1. orthorhombic ZrHf2Er [#25]: DFT-PBEsol unit-cell volume (4 atoms) 92.23 Å³, volume per atom 23.06 Å³
2. cubic AgLiSe [#216]: PBE+D3(BJ) unit cell volume (Z = 4) 231.3 Å³